First-principles data

monoclinic Ta2VSe6 (C2/m); Meep, on r²SCAN+rVV10; wire-grid polarisation extinction ratio for 365 nm light: 16.3 dB; wire-grid polarizer transmittance at 365 nm: 72 %
monoclinic PbBrI (P21/m), -1% (100) biaxial strain; r²SCAN+rVV10; lowest zone-center optical phonon frequency (negative if imaginary): 19.75 cm⁻¹
orthorhombic SrLaPt2In4 (Amm2); r2SCAN; E_form: -0.84 eV/atom
ferroelectric LiNbO3, calculated at 300 K; r2SCAN; median free path of the heat carriers: 14 nm; thermal-conductivity-weighted median phonon group velocity: 3.7 km/s; median τph (heat carriers): 3.4 ps
Hf(10-10)/Zr(10-10) interface, coincidence cell 4; r²SCAN+rVV10; work of interfacial separation: 4.30 J/m^2; minimum distance across the interface d_min: 3.17 Å; contact potential across the interface: 0.238 eV
hexagonal Os3IrB4 (P-6m2); r2SCAN; E_form: -0.25 eV/atom
orthorhombic In3Sn (Immm); r2SCAN; PDOS(EF) of indium 5s orbitals per eV per atom of In: 0.13; PDOS(EF) of indium 5p orbitals per eV per atom of In: 0.29; PDOS(EF) of tin 5s orbitals per eV per atom of Sn: 0.071; PDOS(EF) of tin 5p orbitals per eV per atom of Sn: 0.46
monoclinic Y2Zr (C2/m); r2SCAN; PDOS(EF) of yttrium 4d orbitals per eV per atom of Y: 0.69; PDOS(EF) of zirconium 4d orbitals per eV per atom of Zr: 0.87
PtNi4Al5 (P4/m), -2% biaxial strain in the (001) plane; PBEsol+DMFT; largest local d moment surviving at long times in the paramagnet: 0.042 μ_B; largest equal-time local magnetic moment of any d shell: 0.929 μ_B; quasiparticle mass enhancement 1/Z: 1.130
monoclinic SrF3 (P21/m); r2SCAN; elastic tensor component C46: -4.3 GPa
Eu on InGaP2(001); r²SCAN with HSE06 band edges (remark: this method failed a lab check: a barrier's change between two contacts on one III–V crystal; this method failed a lab check: a barrier's change between two nitrides or other such compounds on Si or Ge); electron injection barrier: 0.285 eV; hole injection barrier: 1.45 eV
cubic ZnIn2S4 (Fd-3m), Sn on In's site; DD-RSH-CAM (remark: further charges may be stable); (1+/0) thermodynamic transition level above the valence band edge: 2.40 eV; (1+/0) thermodynamic transition level below the conduction band edge: 0.37 eV; (0/1−) thermodynamic transition level above the valence band edge: 2.48 eV; (0/1−) thermodynamic transition level below the conduction band edge: 0.29 eV
witherite (BaCO3) (Pnma); r2SCAN; computed electronic band gap: 5.00 eV
orthorhombic ZnPdRh2O6 (Cmmm); r2SCAN; T_Curie: 172 K; magnetic transition temperature from mean-field theory (MFT): 224 K; Curie–Weiss θ: 224 K; bandwidth of the spin-wave dispersion: 230 meV
MgAlSb (P3m1); r²SCAN+rVV10; calculated density: 3.91 g/cm^3; decomposition energy ΔEd (compound minus competing phases): 64 meV per atom; atomization energy per atom: 3.05 eV/atom; density of states at the Fermi energy: 0.12 per eV per atom
olivine-type Mg2SiSe4, vacancy on the Mg sublattice, Wyckoff 4c, x = 0.23, y = 0.25, z = 0.49; r²SCAN with HSE06 band edges (remark: further charges may be stable); ZPL of the conduction-band-to-defect transition (initial charge state -1): 1.98 eV; Franck–Condon shift for electron capture at charge -1: 0.42 eV; mean phonon energy of the q → q − 1 electron-capture transition with q = -1: 33 meV; HR factor S, lower limit (e⁻ capture, charge state -1): 12.8; classical electron capture barrier ΔEb (initial charge -1): 1.43 eV; Eem (radiative e⁻ capture, initial charge -1): 1.56 eV
tetragonal MgZr3Ru2 (P4/mmm); r2SCAN; bandwidth of hyperbolic dispersion: 0.00 eV; interband ε2 averaged over 800–2500 nm: 39
tetragonal AgAlSiS4 (I-4), biaxially strained by +1% in the (001) plane, cell otherwise fixed; N12; lowest zone-center optical phonon frequency (negative if imaginary): 69.44 cm⁻¹; mean electronic dielectric constant ε∞: 4.947; static refractive index n(0) averaged over directions: 2.224; refractive index difference ne − no: -0.011
rhombohedral Cs2K2ZnBi2 (R-3m); r²SCAN+rVV10 shifted to the HSE06 gap; computed excess of the optical onset over the energy gap: 0.62 eV; optical absorption edge at 10 μm⁻¹ (direct transitions only): 2.19 eV; direct-transition absorption coefficient α(589 nm): 7.0 per μm; ideal solar cell efficiency for a 0.5 μm thick absorber with direct absorption only: 17.8 %
P-4m2 AlInP2(100) [zincblende (110)] on P63/mmc MoSe2(0001), fit 2; r²SCAN+rVV10 with HSE06 band edges; valence-band offset (AlInP2 minus MoSe2): -0.341 eV; conduction-band offset (AlInP2 minus MoSe2): 0.445 eV
tetragonal Ag5SF4 (I4/m), (1 0 0) face, 7.8 Å thick; PBEsol; work function φ: 5.70 eV
triclinic Bi4Ta2O11 (P-1), (1 0 1) face; the study of adsorption in HSE06+D4 (starting from r²SCAN's structures); adsorption energy E_ads of CO calculated using HSE06 with the D4 dispersion correction: -0.27 eV
tetragonal La5IrS4 (I4/m); r2SCAN; shear elastic modulus: 32 GPa; Young's modulus E: 84 GPa
Cu3Au(111) on MoB2(10−14) (rhombohedral MoB2 structure); r²SCAN+rVV10; work of separation (WoS): 2.88 J/m^2; min(W_sep, 2γ_metal): 2.88 J/m^2; equilibrium wetting angle θeq: 40 degrees; interfacial separation: 1.90 Å
rhombohedral NaHoS2 (R-3m); r2SCAN; √⟨u²⟩ per Cartesian component for Na at 298 K: 0.129 Å; √⟨u²⟩ per Cartesian component for Ho at 298 K: 0.084 Å; √⟨u²⟩ per Cartesian component for S at 298 K: 0.088 Å
YH2 on 3C-SiC(001); r2SCAN; specific interface energy γi: 2.17 J/m^2
hexagonal Mg6AgIn2 (P-62m); r2SCAN; computed electronic band gap: 0.00 eV
Nb3I7Br (Cm); r²SCAN+rVV10; E_exf: 16.4 meV Å⁻²; energy of exfoliation: 74 meV per atom; exfoliation energy for a more favorable stacking order: 16.7 meV Å⁻²
OsBr6F2 (P21/c); HSE06; computed electronic band gap: 1.74 eV
triclinic Sr4ZnGa (P-1); r2SCAN; V/N: 38.7 Å3/atom
tetragonal LiCe2CuO2Se2 (P-4m2); HSE06; computed Eg^dir: 2.99 eV
monoclinic KPuO4 (C2/c); r2SCAN; unsigned on-site spin magnetic moment (Pu, w/ SOC): 0.89 μ_B